Formula, Symmetry, Theory, Result
NaPSe3, "C2/m, No. 12", HSE06, cell volume V (Z = 4) 549.5 Å³
AlRhBr2Cl4, P-1, r²SCAN+rVV10, cell volume V 411.5 Å³; number of atoms in the cell 16
BaSiF6, R-3m, r2SCAN, cell volume V (hexagonal axes) 311.9 Å³; number of atoms in the cell 24
C3Ti4Zn, "P63/mmc, No. 194", r2SCAN, cell volume V (Z = 2) 191.5 Å³
BaZrO3, P63/mmc, r2SCAN, cell volume V (30 atoms) 463.8 Å³
TiTaB2, P4/mmm, PBEsol, cell volume V 46.35 Å³; number of formula units Z 1
GeHfO6Pb, "P2, No. 3", PBEsol, cell volume V 196.9 Å³; number of atoms in the cell 9; volume per atom 21.87 Å³
Al3Ti2W, "P2/m, No. 10", r2SCAN, cell volume V (6 atoms) 93.74 Å³